First-principles data

amorphous germanium-phosphorus-tellurium-sulfur (5 at.% Ge, 15 at.% P, 45 at.% Te and 35 at.% S); r2SCAN+rVV10 (remark: a learned potential made the glass; the alloy has partly unmixed; this method failed its lab check; its conductivities tend to be low); diffuson thermal conductivity (Allen-Feldman) at room temperature 0.131 W/mK; thermal diffusivity D at room temperature 0.106 mm²/s